1. monoclinic Zr18Sc9K8O18N18 (space group Cm), (001) surface: the study of adsorption in HSE06 (starting from r²SCAN's structures) E_ads of CO (HSE06) -0.17 eV